Simulation summary

## Y2Ir2Al3 (C2/m)
DFT-r2SCAN results
unit cell volume (14 atoms): 267.7 Å³
volume per atom: 19.12 Å³

## antiperovskite Rb3AuO (Pm-3m)
DFT-r2SCAN results
unit cell volume: 167.3 Å³
number of formula units Z: 1

## Hf3SnO8 (Cmmm)
DFT-PBE results
unit cell volume: 264.8 Å³
number of formula units Z: 2

## C6H6In2F2O4 (P-1)
r2SCAN+D3(BJ) results
unit cell volume: 213.9 Å³
number of formula units Z: 1
volume per atom: 10.69 Å³